Calculated properties

Formula; Space group; Functional; Remark; Magnetic moment per formula unit [μB]
cubic Ti-Cr-Al compound TiCr2Al; Fm-3m; r²SCAN; -; 1.0
rhombohedral InVB2O6; R-3; LDA+U; another spin order may be lower; 2.0
monoclinic Ti6CSe2; C2/m; r²SCAN; -; 0.00
cubic Li-Pd compound Li2Pd; Fm-3m; r²SCAN; -; 0.00